wolframite-type zinc tungstate(0 1 0) slab; HSE06, as a correction to r2SCAN+rVV10; surface HSE06-calculated ionization energy (IE) 8.14 eV; electron affinity χ of the lowest-energy surface calculated with HSE06 3.61 eV